When TlSb4F13 (space group I-4) is calculated with DFT (r2SCAN), the energy above the convex hull is 0.0 meV/atom, the cohesive energy (E_coh) is 3.76 eV per atom, the mass per unit volume is 5.20 g/cc and the E_form (SOC) is -2.427 eV per atom.
We ran DFT (r2SCAN) on NaSrB12 (space group Fm-3m) and found that its reflectivity (450 nm) is 21 %, its reflectivity (550 nm) is 11 %, its reflectivity (633 nm) is 4 % and its reflectivity (650 nm) is 3 %.